We ran r2SCAN on RbZn2In2F7 (R32) and found that its mean electron effective mass is 0.68 electron masses. We ran r2SCAN on Cs6OSe2 (P-3m1) (at 1.5 GPa) and found that its mean electron effective mass is 0.47 electron masses. We ran r2SCAN on Be2YCsF8 (R32) and found that its mean electron effective mass is 0.73 electron masses. When Cs2AgAuCl6 (I4/mmm) is calculated with r2SCAN+rVV10, the mean electron effective mass is 0.40 electron masses. When In3FrBr8 (P-3m1) is calculated with r2SCAN+rVV10, the mean electron effective mass is 0.43 electron masses. We ran r2SCAN+rVV10 on Rb3YPu2Te6 (C2/m) and found that its mean electron effective mass is 24.00 electron masses. When ordered GaTa0.5Nb0.5O4 (Cm) is calculated with PBEsol (remark: doubtful), the mean electron effective mass is 1.75 electron masses. When Gd6MnSi2S14 (P3) is calculated with r2SCAN, the mean electron effective mass is 1.80 electron masses. We ran LDA on ordered KSnP0.5Sb0.5 (P3m1) and found that its mean electron effective mass is 0.30 electron masses. We ran r2SCAN on augelite Al2PO7H3 and found that its mean electron effective mass is 0.50 electron masses. We ran r2SCAN+rVV10 on Pr5C2Br9 (P2_1/c) and found that its mean electron effective mass is 3.90 electron masses. We ran r2SCAN+rVV10 on NbLiI6 (C2/m) and found that its mean electron effective mass is 1.20 electron masses. When MgZnCd2S2Se2 (Pm) is calculated with PBEsol, the mean electron effective mass is 0.13 electron masses. When lithium gallium nitride (Ia-3) (-2% equibiaxial strain in (110)) is calculated with HSE06, the mean electron effective mass is 0.37 electron masses. We ran r2SCAN on MoTa2O8 (Cmm2) (+2.4% equibiaxial strain in (100)) (remark: doubtful) and found that its mean electron effective mass is 3.63 electron masses. When C6H4N2O (P21/c) is calculated with r2SCAN+rVV10, the mean electron effective mass is 7.70 electron masses.